1. NaKSeO3 [P-3m1, no. 164]: r²SCAN shifted to the HSE06 gap long-wavelength limit of the optical refractive index n_∞ 1.68, optical dielectric constant 2.83, refractive index at 589 nm 1.71, static electronic birefringence 0.120, double refraction for 589 nm light 0.130, Abbe number V_d 41
2. chromatite (CrCaO4): r²SCAN shifted to the HSE06 gap long-wavelength limit of the optical refractive index n_∞ 2.05, optical dielectric constant 4.21, refractive index at 589 nm 2.13, static electronic birefringence 0.113, double refraction for 589 nm light 0.122, Abbe number V_d 17
3. TeBr2 [P1]: r²SCAN+rVV10 shifted to the HSE06 gap long-wavelength limit of the optical refractive index n_∞ 2.89, optical dielectric constant 8.34, refractive index at 589 nm 4.17, static electronic birefringence 0.409, double refraction for 589 nm light 2.341, photon energy at which the direct absorption coefficient reaches 1 μm⁻¹ 1.92 eV
4. Ba2Ca2Cu3HgO8 [P4/mmm]: r²SCAN shifted to the HSE06 gap long-wavelength limit of the optical refractive index n_∞ 2.41, optical dielectric constant 5.82, refractive index at 589 nm 3.04, static electronic birefringence 0.410, double refraction for 589 nm light 1.137, photon energy at which the direct absorption coefficient reaches 1 μm⁻¹ 2.39 eV
5. Ni6OF11 [Amm2, no. 38]: r²SCAN+U shifted to the HSE06 gap long-wavelength limit of the optical refractive index n_∞ 1.61, optical dielectric constant 2.60, refractive index at 589 nm 1.65, static electronic birefringence 0.089, double refraction for 589 nm light 0.122, photon energy at which the direct absorption coefficient reaches 1 μm⁻¹ 3.29 eV
6. C2H8N8O6 [P-1, no. 2]: r²SCAN+rVV10 shifted to the HSE06 gap long-wavelength limit of the optical refractive index n_∞ 1.87, optical dielectric constant 3.50, refractive index at 589 nm 2.02, static electronic birefringence 0.628, double refraction for 589 nm light 0.919, photon energy at which the direct absorption coefficient reaches 1 μm⁻¹ 2.64 eV
7. C12H10CuN4O4 [P21/c, no. 14]: r²SCAN+rVV10 shifted to the HSE06 gap long-wavelength limit of the optical refractive index n_∞ 1.82, optical dielectric constant 3.30, refractive index at 589 nm 1.87, static electronic birefringence 0.288, double refraction for 589 nm light 0.322, Abbe number V_d 21
8. MgTe [P63/mmc, no. 194]: r²SCAN+rVV10 shifted to the HSE06 gap long-wavelength limit of the optical refractive index n_∞ 2.80, optical dielectric constant 7.84, refractive index at 589 nm 3.08, static electronic birefringence 0.029, double refraction for 589 nm light 0.059, photon energy at which the direct absorption coefficient reaches 1 μm⁻¹ 2.84 eV
9. IrRhLi4O6 [C2, no. 5]: r²SCAN shifted to the HSE06 gap long-wavelength limit of the optical refractive index n_∞ 3.05, optical dielectric constant 9.31, static electronic birefringence 1.271, double refraction for 589 nm light 0.243, photon energy at which the direct absorption coefficient reaches 1 μm⁻¹ 1.23 eV, computed absorption onset energy minus bandgap 0.11 eV
10. ordered Rb0.5Na0.5GeAs [P3m1, no. 156]: r²SCAN+rVV10 shifted to the HSE06 gap long-wavelength limit of the optical refractive index n_∞ 3.16, optical dielectric constant 10.0, refractive index at 589 nm 3.88, static electronic birefringence 0.334, double refraction for 589 nm light 1.136, photon energy at which the direct absorption coefficient reaches 1 μm⁻¹ 1.12 eV
11. Sm3Si6N11 [P4bm, no. 100]: r²SCAN shifted to the HSE06 gap long-wavelength limit of the optical refractive index n_∞ 2.17, optical dielectric constant 4.72, refractive index at 589 nm 2.23, static electronic birefringence 0.051, double refraction for 589 nm light 0.054, Abbe number V_d 31
12. TcHBrCl6 [P1, no. 1]: r²SCAN+rVV10 shifted to the HSE06 gap long-wavelength limit of the optical refractive index n_∞ 2.05, optical dielectric constant 4.19, refractive index at 589 nm 2.18, static electronic birefringence 0.452, double refraction for 589 nm light 0.566, photon energy at which the direct absorption coefficient reaches 1 μm⁻¹ 2.74 eV
13. C9H8Br2O [P21/c, no. 14]: r²SCAN+rVV10 shifted to the HSE06 gap long-wavelength limit of the optical refractive index n_∞ 1.80, optical dielectric constant 3.25, refractive index at 589 nm 1.84, static electronic birefringence 0.048, double refraction for 589 nm light 0.053, Abbe number V_d 27
14. ordered K2AgAs0.5P0.5 [Amm2, no. 38]: r²SCAN+rVV10 shifted to the HSE06 gap long-wavelength limit of the optical refractive index n_∞ 2.55, optical dielectric constant 6.50, refractive index at 589 nm 3.14, static electronic birefringence 0.438, double refraction for 589 nm light 0.938, photon energy at which the direct absorption coefficient reaches 1 μm⁻¹ 2.21 eV
15. HgAcIO6 [P312, no. 149]: r²SCAN shifted to the HSE06 gap long-wavelength limit of the optical refractive index n_∞ 1.93, optical dielectric constant 3.71, refractive index at 589 nm 1.96, static electronic birefringence 0.062, double refraction for 589 nm light 0.067, Abbe number V_d 33
16. AgZrB2O6 [C2/c, no. 15]: r²SCAN shifted to the HSE06 gap long-wavelength limit of the optical refractive index n_∞ 2.26, optical dielectric constant 5.11, refractive index at 589 nm 2.12, static electronic birefringence 0.565, double refraction for 589 nm light 1.387, photon energy at which the direct absorption coefficient reaches 1 μm⁻¹ 1.87 eV